Computed values

zinc-blende GaAs (space group F-43m) | PBE | cell volume: 189.8 Å³ | number of atoms in the cell: 8
Bi2O2Te (space group I4/mmm) | HSEsol | unit cell volume (Z = 2): 195.0 Å³ | volume per atom: 19.50 Å³